{"formula": "Na₂LiZr₃Rh₃Sn₃", "sg": "Imm2", "xc": "DFT-PBEsol", "volume of the unit cell [Å³]": 414.4, "number of atoms in the cell": 24}
{"formula": "In₃AlP₃As", "sg": "Pmm2", "xc": "DFT-PBEsol", "volume of the unit cell [Å³]": 197.6, "number of formula units Z": 1, "volume per atom [Å³]": 24.70}